{"formula": "non-crystalline Sn18.4Ga9.8Si4.3Zn3.6O63.8", "xc": "r2SCAN+rVV10", "remark": "a learned potential made the glass", "Cahill-Pohl minimum thermal conductivity at room temperature [W/(m·K)]": 1.0, "Cahill–Pohl κ_min in the high-temperature limit [W/(m·K)]": 1.2, "longitudinal speed of sound [km/s]": 5.38, "transverse sound speed cT [km/s]": 2.87}
{"formula": "MnBiSe2Br", "sg": "Pnma", "case": "at 300 K", "xc": "r2SCAN+rVV10", "κ-weighted median phonon group velocity for transport along the least conductive direction [km/s]": 1.2, "κ-weighted median phonon lifetime for transport along the least conductive direction [ps]": 22}